Simulation summary

With MS-B86bl, we obtain for hexagonal As4Bi2Ca3Sr3 (space group P-62m) a V/N of 32.6 Å3/atom.